{"formula": "BiSI", "sg": "Pnma, orthorhombic", "xc": "r2SCAN+rVV10", "lowest optical vibration [cm⁻¹]": 9, "highest vibration at Γ, with the longitudinal shift [cm⁻¹]": 291}
{"formula": "NiAs2", "sg": "C2/c, monoclinic", "xc": "r2SCAN+rVV10", "lowest optical vibration [cm⁻¹]": 78, "highest vibration at Γ, with the longitudinal shift [cm⁻¹]": 329}
{"formula": "CaSbS2I", "sg": "C2/m, monoclinic", "xc": "r2SCAN+rVV10", "lowest optical vibration [cm⁻¹]": 20, "highest vibration at Γ, with the longitudinal shift [cm⁻¹]": 339}
{"formula": "TaO2(ClO2)", "sg": "Cc", "xc": "r2SCAN+rVV10", "lowest optical vibration [cm⁻¹]": 43, "highest vibration at Γ, with the longitudinal shift [cm⁻¹]": 960, "total width of the hyperbolic ranges [cm⁻¹]": 560, "lowest polar vibration [cm⁻¹]": 69}